{"compound": "B2 RuAl", "space_group": "Pm-3m", "system": "+4.5% shear strain between [001] and [110]", "method": "PBEsol+DMFT", "electronic heat capacity coefficient γ [mJ/(mol K²)]": 4.552}
{"compound": "Ba2Mn2Rh2As3P", "space_group": "C2", "system": "at 4.5 GPa", "method": "PBEsol+DMFT", "electronic heat capacity coefficient γ [mJ/(mol K²)]": 22.38}
{"compound": "ε-triiron nitride (Fe3N)", "method": "PBEsol+DMFT", "electronic heat capacity coefficient γ [mJ/(mol K²)]": 69.92}
{"compound": "FeGa2", "space_group": "Pmmm", "method": "PBEsol+DMFT", "electronic heat capacity coefficient γ [mJ/(mol K²)]": 9.741}
{"compound": "Sc₂Ti₂CBi₂", "space_group": "I4/mmm", "system": "(001) surface, film 14.9 angstroms in thickness", "method": "PBEsol+DMFT", "electronic heat capacity coefficient γ [mJ/(mol K²)]": 11.137}
{"compound": "intermetallic TiIrRhIn", "space_group": "I4̄m2", "method": "PBEsol+DMFT", "electronic heat capacity coefficient γ [mJ/(mol K²)]": 3.056}
{"compound": "NbAg4", "space_group": "I4/m", "method": "PBEsol+DMFT", "electronic heat capacity coefficient γ [mJ/(mol K²)]": 20.265}
{"compound": "Co4Ni3Ga", "space_group": "I4/mmm", "system": "+1% biaxial strain in the (001) plane", "method": "PBEsol+DMFT", "electronic heat capacity coefficient γ [mJ/(mol K²)]": 117.76}